DFT results

1. tetragonal ZnMgSe₂ in P-4m2: QSGW theoretical smallest direct gap 3.753 eV
2. orthorhombic Sn₃Pt₄Ti₄Si in Pmm2: rev-vdW-DF2 theoretical smallest direct gap 0.815 eV
3. trigonal AgMgCl₃ in P-31m: DFT-HSE06 theoretical smallest direct gap 4.693 eV
4. PbZn5S6 in P3m1: r2SCAN+D3(BJ) theoretical smallest direct gap 1.306 eV